Calculated properties

compound, space group, system, lab value, theory, remark, result
SnAuTi₄C₂, "P6̄m2, #187", -, -, r²SCAN, -, distance to the convex hull 26 meV atom⁻¹; cohesive energy 5.85 eV atom⁻¹; DOS(EF) 0.66 per eV per atom; unrenormalized Sommerfeld coefficient γ0 12.40 mJ/(mol K²); mass density 7.68 g/cc; heat of formation with spin-orbit effects included -0.773 eV atom⁻¹
TlMg₃N, "Pm3̄m, #221", -, -, PBEsol, -, minimum optical phonon frequency ω_min at the Γ point (imaginary modes negative) 132.3 1/cm; mean linear expansion coefficient α at 300 K 15.83 ppm/K; Gruneisen gamma at 300 K 1.569; isobaric heat capacity at 300 K 114.40 J/(mol K); S at 298.15 K 142.85 J/(mol K)
Pt₃Nb₂, "Immm, #71", -, -, r²SCAN, -, distance to the convex hull 21 meV atom⁻¹; cohesive energy 6.71 eV atom⁻¹; DOS(EF) 0.56 per eV per atom; unrenormalized Sommerfeld coefficient γ0 6.60 mJ/(mol K²); mass density 15.95 g/cc; heat of formation with spin-orbit effects included -0.710 eV atom⁻¹
GaNi₅Se₂, "I4/mmm, #139", -, -, r2SCAN+rVV10, -, distance to the convex hull 0.0 meV atom⁻¹; cohesive energy 4.48 eV atom⁻¹; DOS(EF) 0.35 per eV per atom; unrenormalized Sommerfeld coefficient γ0 6.56 mJ/(mol K²); mass density 7.49 g/cc
Zn₅Ir₂Ca, "Immm, #71", -, -, r²SCAN, -, distance to the convex hull 108 meV atom⁻¹; cohesive energy 3.23 eV atom⁻¹; DOS(EF) 0.33 per eV per atom; unrenormalized Sommerfeld coefficient γ0 6.24 mJ/(mol K²); mass density 8.67 g/cc; heat of formation with spin-orbit effects included -0.255 eV atom⁻¹
2H-VSe2, P63/mmc, -, -, PBEsol+DMFT, -, γel 14.955 mJ/(mol K²)
Rh₆MgSiAs₃, "P6̄m2, #187", -, -, r²SCAN, -, distance to the convex hull 0.0 meV atom⁻¹; cohesive energy 5.01 eV atom⁻¹; DOS(EF) 0.43 per eV per atom; unrenormalized Sommerfeld coefficient γ0 11.1 mJ/(mol K²); mass density 9.11 g/cc
LuLiF₄, "I4₁/a, #88", -, -, r²SCAN, -, "CV,m at 50 K 19.2 J/(mol K); CV,m at 100 K 53.4 J/(mol K); CV,m at 200 K 103.2 J/(mol K); CV,m at 298 K 124.8 J/(mol K); CV,m at 600 K 142.8 J/(mol K); CV,m at 1000 K 147.0 J/(mol K)"
Ni₄Fe₃V₂, "C2/m, #12", -, -, PBEsol+DMFT, -, γel 73.809 mJ/(mol K²)
GaVTiC, "P3̄m1, #164", -, -, "r2SCAN, quasi-harmonic to first order, at constant pressure, with the electrons' part, if any", -, r2SCAN-calculated heat capacity Cp at 300 K 80.8 J/(mol K)
"amorphous hafnium silicon oxynitride (Si/(Hf+Si) = 0.15, N/(N+O) = 0.5)", -, -, -, r2SCAN+rVV10, a learned potential made the glass, S_vib at T = 300 K 2.36 k_B per atom; zero-point energy 73.5 meV atom⁻¹
Ga, "R3̄m, #166", -, Ga (Cmce): standard entropy = 41.02 J/(mol K) (298 K), "PET-MAD, harmonic, on a structure that the potential relaxed and DFT didn't", -, "first phononic band gap edge ratio from a machine-learned interatomic potential (upper/lower, 1 when there is no gap) 1; zero-point energy from a machine-learned potential 22.2 meV atom⁻¹; MLIP vibrational entropy S_vib at 298 K 42.5 J/(mol K)"
Sr₃P₂, "Ia3̄, #206", -, -, r2SCAN+rVV10, -, S_vib at 50 K 23.5 J/(mol K); S_vib at 100 K 68.0 J/(mol K); S_vib at 200 K 137.5 J/(mol K); S_vib at 298 K 184.0 J/(mol K); S_vib at 600 K 268.5 J/(mol K); S_vib at 1000 K 332.0 J/(mol K)
La₄SiAsSe₂, "P2/m, #10", -, -, r2SCAN+rVV10, -, distance to the convex hull 8 meV atom⁻¹; cohesive energy 5.62 eV atom⁻¹; DOS(EF) 0.27 per eV per atom; unrenormalized Sommerfeld coefficient γ0 5.12 mJ/(mol K²); mass density 5.80 g/cc
SnPt₂La₆, "Immm, #71", -, -, r²SCAN, -, distance to the convex hull 85 meV atom⁻¹; cohesive energy 5.04 eV atom⁻¹; DOS(EF) 0.93 per eV per atom; unrenormalized Sommerfeld coefficient γ0 19.80 mJ/(mol K²); mass density 7.84 g/cc; heat of formation with spin-orbit effects included -0.782 eV atom⁻¹
GdReB4, Pbam, -, -, r²SCAN, -, distance to the convex hull 0.0 meV atom⁻¹; cohesive energy 6.66 eV atom⁻¹; DOS(EF) 0.25 per eV per atom; unrenormalized Sommerfeld coefficient γ0 3.48 mJ/(mol K²); mass density 10.2 g/cc; heat of formation with spin-orbit effects included -0.597 eV atom⁻¹
spinel ZnY₂Se₄, -, -, -, r2SCAN+rVV10, -, S_vib at 50 K 32.9 J/(mol K); S_vib at 100 K 98.0 J/(mol K); S_vib at 200 K 198.1 J/(mol K); S_vib at 298 K 263.2 J/(mol K); S_vib at 600 K 382.9 J/(mol K); S_vib at 1000 K 471.1 J/(mol K)
cubic SrVO3, Pm-3m, -, -, "PBEsol, harmonic, at constant volume", -, "constant-volume heat capacity at 298 K (PBEsol, harmonic approximation) 98.0 J/(mol K)"
CoNbTiSi₂, "I4̄m2, #119", under 5 GPa, -, PBEsol+DMFT, -, γel 34.265 mJ/(mol K²)
VTi₃CN, "Amm2, #38", -, -, PBEsol+DMFT, -, γel 8.460 mJ/(mol K²)
Ni₂FeTe₄, "C2/m, #12", under 10 GPa, -, PBEsol+DMFT, -, γel 17.500 mJ/(mol K²)
AuBi3, P21/m, -, -, r2SCAN+rVV10, -, distance to the convex hull 71 meV atom⁻¹; cohesive energy 2.79 eV atom⁻¹; DOS(EF) 0.42 per eV per atom; unrenormalized Sommerfeld coefficient γ0 3.96 mJ/(mol K²); mass density 12 g/cc; heat of formation with spin-orbit effects included 0.079 eV atom⁻¹
CrReB₂, "Amm2, #38", -, -, PBEsol+DMFT, -, γel 7.368 mJ/(mol K²)
CrMn₃S₈, "R3̄m, #166", -, -, r2SCAN+rVV10, -, distance to the convex hull 36 meV atom⁻¹; cohesive energy 4.02 eV atom⁻¹; DOS(EF) 0.24 per eV per atom; unrenormalized Sommerfeld coefficient γ0 7.0 mJ/(mol K²); mass density 3.58 g/cc
NiAl with 2 of 10 Ni atoms replaced by Fe and 2 of 10 Al atoms by Zn, -, -, -, r²SCAN, it fails the test of stability, volume change relative to the constituent elements -10.9 %; formation enthalpy -0.492 eV/atom; ΔE vs. competing phases 0.055 eV/atom
Gd5C6Cl3, C2/m, -, -, r²SCAN, -, distance to the convex hull 0.0 meV atom⁻¹; cohesive energy 6.07 eV atom⁻¹; DOS(EF) 0.24 per eV per atom; unrenormalized Sommerfeld coefficient γ0 8.0 mJ/(mol K²); mass density 6.16 g/cc
Np₂C₃, "I4̄3d, #220", -, density = 12.785 g/cm³ (X-ray), r²SCAN, -, distance to the convex hull 0.0 meV atom⁻¹; cohesive energy 6.62 eV atom⁻¹; DOS(EF) 0.42 per eV per atom; unrenormalized Sommerfeld coefficient γ0 5.00 mJ/(mol K²); mass density 12.14 g/cc; heat of formation with spin-orbit effects included -0.301 eV atom⁻¹
SnNb₂Hf, "P2₁/m, #11", "(1 0 0) surface plane, t_film = 4.2 Å", -, PBEsol+DMFT, -, γel 14.944 mJ/(mol K²)
MnZnSr₂O₂S₂, "P3m1, #156", -, -, r²SCAN, -, S_vib at 50 K 23.2 J/(mol K); S_vib at 100 K 74.4 J/(mol K); S_vib at 200 K 164.8 J/(mol K); S_vib at 298 K 232.0 J/(mol K); S_vib at 600 K 362.4 J/(mol K); S_vib at 1000 K 461.6 J/(mol K)
Nb₂Ca₂O₇, "C2/m, #12", -, Nb2Ca2O7 (phase not stated): heat capacity = 218.1 J/(mol K) (298.15 K), r²SCAN, -, "CV,m at 50 K 34 J/(mol K); CV,m at 100 K 94 J/(mol K); CV,m at 200 K 172 J/(mol K); CV,m at 298 K 210 J/(mol K); CV,m at 600 K 253 J/(mol K); CV,m at 1000 K 266 J/(mol K)"
Ir₇CoFe₄, "Cmmm, #65", -, -, PBEsol+DMFT, not the ground state, γel 65.54 mJ/(mol K²)
Zn₃Pd₂La₂, "C2/m, #12", -, -, r²SCAN, -, distance to the convex hull 31 meV atom⁻¹; cohesive energy 3.56 eV atom⁻¹; DOS(EF) 0.52 per eV per atom; unrenormalized Sommerfeld coefficient γ0 8.54 mJ/(mol K²); mass density 7.82 g/cc